Simulation summary

r2SCAN+rVV10 run on Ru (0001) coating on scheelite-structured SrMoO₄ (112) (remark: this method failed a lab check: a work of adhesion's change between two substrates) finished: work of separation W_sep = 1.01 J m⁻², work of adhesion (lesser of the work of separation and twice the metal surface energy) = 1.01 J m⁻², wetting angle = 134 deg
r2SCAN+rVV10 run on fcc Ni (110)/L12 ThRh₃ (110) finished: work of separation W_sep = 4.22 J m⁻², shortest interatomic distance across the interface = 2.35 angstrom, contact potential difference V_CPD = 0.27 eV
r2SCAN+rVV10 run on cubic InAs (110)/hexagonal BN (0001) finished: work of separation W_sep = 0.23 J m⁻², shortest interatomic distance across the interface = 3.45 angstrom, dipole potential step across the interface = 0.26 eV
r2SCAN+rVV10 run on cubic ZnSe (110)/trigonal BaMg₂Sb₂ (0001), fit 2 finished: work of separation W_sep = 0.639 J m⁻², shortest interatomic distance across the interface = 2.54 angstrom, dipole potential step across the interface = 0.918 eV